First-principles data

We ran AMSET without the carriers' screening of phonons (r2SCAN's bands fitted to HSE06's, with spin-orbit coupling) on Cd2ZnSe2S [Cmc21] and found that its Fröhlich scattering fraction for electrons in the impurity-free crystal at 600 K is 96 %, its ratio of the maximum n-type power factor along the best axis to the worst-axis power factor at the same carrier concentration (AMSET, 600 K) is 1.1, its AMSET power factor at 600 K and optimal electron doping along the most favourable axis is 3.9 μW/(cm K²), its n-type electrical conductivity from AMSET at a carrier density of 10¹⁹ cm⁻³ and T = 600 K is 145 S/cm and its electron mobility at n = 10¹⁹ cm⁻³ and 600 K (AMSET) is 90 cm²/Vs.

When Li2Sn2Se3 [C2/m] is calculated with AMSET without the carriers' screening of phonons (r2SCAN's bands fitted to HSE06's, with spin-orbit coupling), the Fröhlich scattering fraction for electrons in the impurity-free crystal at 600 K is 99 %, the ratio of the maximum n-type power factor along the best axis to the worst-axis power factor at the same carrier concentration (AMSET, 600 K) is 2.7, the AMSET power factor at 600 K and optimal electron doping along the most favourable axis is 4.3 μW/(cm K²), the n-type electrical conductivity from AMSET at a carrier density of 10¹⁹ cm⁻³ and T = 600 K is 48 S/cm and the electron mobility at n = 10¹⁹ cm⁻³ and 600 K (AMSET) is 30 cm²/Vs.